Within SCAN+rVV10, Cu1 O1 S1 Sc1 [P4/nmm, no. 129] is found to have a unit cell volume (8 atoms) of 107.2 Å³.
Within GFN1-xTB (tight binding), face-centered cubic tin is found to have a unit cell volume of 80.42 Å³ and a number of atoms in the cell of 4.
Within PBEsol, Al3 Ga1 Li4 O8 [P1, no. 1] is found to have a cell volume of 164.5 Å³ and a number of formula units Z of 1.
Tl2PbGeSe4 [I-42m] was studied in r2SCANh, where its volume of the conventional unit cell (16 atoms) equals 470.2 Å³.
Ga1 Sb3 Zr2 [P$\bar{4}$m2, no. 115] was studied in r2SCAN+rVV10, where its conventional cell volume (6 atoms) equals 134.0 Å³.
Within optB86b-vdW, Nb1 Ta1 Te4 [R3m, no. 160] is found to have a unit cell volume (hexagonal axes) of 474.1 Å³ and a number of formula units Z of 3.
Within PBEsol, Mn5 Pt1 [Cmmm, no. 65] (remark: doubtful) is found to have a cell volume V (Z = 2) of 141.1 Å³.
Within PBEsol, SnGeCO [R3m] is found to have a volume of the conventional unit cell (hexagonal axes, Z = 3) of 175.1 Å³.
Within HSEsol, Cd1 Ce1 Cs1 Se3 [Cmcm, no. 63] is found to have a cell volume V (24 atoms) of 786.0 Å³.
scandium oxysulfide [P6$_3$/mmc, no. 194] was studied in r2SCAN+rVV10, where its conventional cell volume (Z = 2) equals 134.2 Å³ and its volume per atom equals 13.42 Å³.
Within PET-OMat-S (machine-learned potential), Co2 Hf1 Sn1 [P4/mmm, no. 123] is found to have a conventional cell volume of 62.60 Å³ and a number of atoms in the cell of 4.
Cr2 O6 U1 [P4$_2$/mnm, no. 136] was studied in r2SCAN+U, where its unit cell volume equals 205.4 Å³, its number of atoms in the cell equals 18 and its volume per atom equals 11.41 Å³.